DFT results

| Compound | Symmetry | Method | Result |
|---|---|---|---|
| Ba2 O7 Si2 Te1 V1 | Pba2 | r²SCAN+U | density 4.98 g cm⁻³; energy relative to competing phases 109 meV per atom |
| Co1 Fe1 Mg1 Y1 | Pmma | r²SCAN | magnetic moment per atom 0.00 μ_B/atom |